Calculated properties

We ran r2SCAN+rVV10 on Rb6RaI8 (Fm-3m) and found that its nearest neighbours (Ra–I) is 3.52 Å and its nearest neighbours (Rb–I) is 3.66 Å. When Mg2Ir2Al (Immm) is calculated with HSE, the calculated band gap is 0.00 eV. We ran r2SCAN+rVV10 on the (010) facet of C32H28CaO14PbS4 (C2/m) (terminated by 2 H over C2S) and found that its surface energy is 0.28 J/m2. When Sr2Pd6GaSn (C2/m) is calculated with r²SCAN, the volume is 21.8 Å³/atom. We ran r²SCAN on Co2Pd4As3 (Amm2) and found that its field gradient Vzz (Co) is 1.59 ×10²¹ V/m², its field gradient's asymmetry (Co) is 0.45, its quadrupole coupling size (Co) is 16.2 MHz and its highest NQR line (Co) is 3.40 MHz. When CoGaGe (Pnma) is calculated with MACE-MPA-0 (machine-learned potential), the lowest optical phonon at the zone centre (negative if imaginary) is 64.64 cm⁻¹. We ran r²SCAN on Nb3Rh2Pt3 (Pmmm) and found that its resistivity times mean free path along worst axis is 16.2 ×10⁻¹⁶ Ω m². We ran r²SCAN on Hf2Pd2Ga3 (C2/m) and found that its states at the Fermi level per eV per atom of its element (Hf 5d) is 0.58, its states at the Fermi level per eV per atom of its element (Pd 4d) is 0.17, its states at the Fermi level per eV per atom of its element (Ga 4s) is 0.020 and its states at the Fermi level per eV per atom of its element (Ga 4p) is 0.19. We ran r2SCAN+rVV10 on C6H16Br6N4O4Re (P-1) and found that its effective density of valence states at 300 K is 2.9e+20 per cm³, its distance to the next valence band of its spin is 0.04 eV and its distance to the valence top of the other spin is 0.59 eV. When TiS2/single-layer Sb2Te3 is calculated with r2SCAN+rVV10, the unrelaxed work of separation is 0.294 J/m², the spacing is 3.28 Å, the work function of the contact is 5.92 eV and the change of vacuum level on adding the sheet is -0.920 eV. When Mn3As (I-4) is calculated with r²SCAN, the shear modulus is 37 GPa and the Young's modulus is 94 GPa. When Rb2TlHoF6 (I4/m) is calculated with r²SCAN (remark: 4f levels left out), the energy above hull is 32 meV/atom, the density is 5.28 g/cm³ and the formation energy with spin-orbit coupling is -3.327 eV/atom. We ran r2SCAN+rVV10 on SnSb2Te4 (R-3m) and found that its nearest neighbours (Sb–Te) is 3.00 Å and its nearest neighbours (Sn–Te) is 3.13 Å. When YbMn2Ge2 (I4/mmm) (-0.8% equibiaxial strain in (001)) is calculated with GGA-PBEsol (remark: not the ground state; doubtful: two programs disagree under PBEsol), the density of states within about 0.2 eV of the Fermi level is 0.626 states/eV per atom. We ran r2SCAN+rVV10 on NaSmCl4 (P-1) and found that its distance to the next valence band is 0.00 eV. We ran r2SCAN+U and HSE06 on Sr2NbVO6 (C2/m) and found that its static dielectric constant is 28.4. We ran r2SCAN shifted to the HSE06 gap on LaZnSbO (P4/nmm) and found that its refractive index at 589 nm (across c) is 3.98 and its refractive index at 589 nm (along c) is 3.51. When the (331) facet of W3Os2SiC (Fd-3m) is calculated with GGA-PBEsol, the surface energy is 3.05 J/m2. We ran r²SCAN on a neutral niobium vacancy in Nb21S8 (I4/m) (Wyckoff 2a, (x, y, z) = (0, 0, 0), Nb-rich chemical potentials) and found that its unrelaxed formation energy is 1.17 eV and its change of net moment is 0.0 μB. We ran r²SCAN on CaMoRuP2 (I-4m2) and found that its resistivity times mean free path along worst axis is 57.9 ×10⁻¹⁶ Ω m². We ran r²SCAN on Sc3Co (P212121) and found that its Neel temperature is 34 K, its mean field temperature is 40 K, its Curie Weiss temperature is -17 K and its magnon bandwidth is 69 meV. When MgPdO3 (R3c) (at 600 kelvin) is calculated with r²SCAN, the lattice thermal conductivity is 16 W/(m K), the isotopically pure lattice thermal conductivity is 16 W/(m K), the lattice thermal conductivity in 100 nm grains is 9.9 W/(m K), the lattice thermal diffusivity is 4.2 mm²/s, the isochoric heat capacity is 3.67 MJ/(m³ K) and the heat capacity weighted anharmonic linewidth percent of frequency is 1.3. We ran SevenNet-l3i5 (machine-learned potential) on B2 CoGa (+6.75% shear deformation between [001] and [110]) and found that its lowest optical phonon at the zone centre (negative if imaginary) is 196.4 cm⁻¹. We ran r2SCAN+rVV10 on Sr2CaAgN (P4/mmm) and found that its mean Bader basin volume (Sr) is 21.5 Å³, its mean Bader basin volume (Ca) is 16.5 Å³, its mean Bader basin volume (Ag) is 50.6 Å³ and its mean Bader basin volume (N) is 21.4 Å³.